Within PBEsol+DMFT, Mn2B2Si (Cmmm) (-1.6% biaxial strain in the (001) plane) is found to have a coefficient of the T-linear term in the electronic heat capacity of 11.290 mJ/(mol K²).
A15 V$_3$Pd was studied in PBEsol+DMFT, where its coefficient of the T-linear term in the electronic heat capacity equals 27.276 mJ/(mol K²).
Within PBEsol+DMFT, the (110) surface of RuCo2Al (Fm-3m) (8.2 Å film) is found to have a coefficient of the T-linear term in the electronic heat capacity of 84.92 mJ/(mol K²).
Within PBEsol+DMFT, Ir2Co2SiGe (P4/nmm) (2 + 2 superlattice) is found to have a coefficient of the T-linear term in the electronic heat capacity of 26.172 mJ/(mol K²).
Within PBEsol+DMFT, Fe$_3$CoSi$_4$ (R3, #146) is found to have a coefficient of the T-linear term in the electronic heat capacity of 36.512 mJ/(mol K²).
the ZrWCoSi$_2$ (100) surface (I$\bar{4}$m2, #119) (thickness t = 3.7 Å) was studied in PBEsol+DMFT, where its coefficient of the T-linear term in the electronic heat capacity equals 12.680 mJ/(mol K²).
Hf$_2$Nb$_2$WC$_5$ (R$\bar{3}$m, #166) was studied in PBEsol+DMFT, where its coefficient of the T-linear term in the electronic heat capacity equals 6.10 mJ/(mol K²).
LaNiZnGe2 (I-4m2) was studied in PBEsol+DMFT, where its coefficient of the T-linear term in the electronic heat capacity equals 3.625 mJ/(mol K²).